DFT results

crystal & space group & system & experiment & functional & remark & net magnetic moment μ [Bohr magnetons per atom] \\
\hline
coulsonite (FeV$_2$O$_4$) & - & - & saturation moment per atom 0.279 μB (spinel) & DFT-PBE & - & 0.00 \\
L12 TiCo3 & Pm-3m & -1.2% biaxial strain in the (111) plane & - & DFT (LDA) & - & 0.00 \\
BiCrBPTe$_6$ & P1, No. 1 & - & - & DFT (r2SCAN) & the magnetic order is undecided & 0.30 \\
magnesium beryllium hydride (MgBeH$_4$) & I4$_1$/a, No. 88 & - & - & DFT (r2SCAN) & - & 0.00 \\